Within r2SCAN+rVV10, ordered W0.5Mo0.5Te0.5Se0.5S [#156] (T = 600 K) (remark: metallic, and in good metals electrons carry most of the heat; the lattice part leaves out scattering by electrons, so may be too high) is found to have a lattice thermal conductivity of 20 W/(m K), an isotopically pure lattice thermal conductivity of 22 W/(m K), a lattice thermal conductivity in 100 nm grains of 12 W/(m K), a lattice thermal diffusivity of 10 mm²/s, an isochoric heat capacity of 1.97 MJ/(m³ K) and a heat capacity weighted anharmonic linewidth percent of frequency of 0.59.
KNbF6 (potassium hexafluoroniobate) [#132] was studied in r2SCAN, where its energy above hull equals 0.0 meV/atom, its cohesive energy equals 4.97 eV/atom and its density equals 3.05 g/cm³.
a-Sb6Te54Se40 was studied in r2SCAN+rVV10 (remark: a learned potential made the glass), where its density equals 5.312 g/cm³, its Young's modulus equals 17.7 GPa, its mean coordination equals 2.23, its mean bond length equals 2.674 Å and its formation energy equals 0.0721 eV/atom.
ZnVP2O7 [#2] was studied in r2SCAN+U, where its elastic constant (C44) equals 48.1 GPa, its elastic constant (C55) equals 93.7 GPa, its elastic constant (C66) equals 67.4 GPa, its elastic constant (C14) equals -11.6 GPa, its elastic constant (C15) equals 21.0 GPa and its elastic constant (C16) equals -0.9 GPa.
Sc2AsPSe8 [#5] was studied in PBE0 (remark: doubtful), where its calculated band gap equals 1.52 eV.
Within r2SCAN with HSE06 band edges, O_As in CaCuAs [#194] (in the growth regime where the defect forms most readily) (remark: further charges may be stable) is found to have a formation energy with Fermi level at valence band top (charge +1) of 3.86 eV, a formation energy with Fermi level at valence band top (charge 0) of 3.97 eV and a formation energy with Fermi level at valence band top (charge -1) of 4.06 eV.
Within r2SCAN, orthorhombic Ru2Ge3 is found to have a rms displacement along one axis at 298 K (Ru) of 0.055 Å and a rms displacement along one axis at 298 K (Ge) of 0.077 Å.
P6422 TaSi2(10-10) on Cc Cu2SiSe3(010) was studied in r2SCAN+rVV10 (remark: this method failed a lab check: work of separation), where its work of separation equals 1.76 J/m².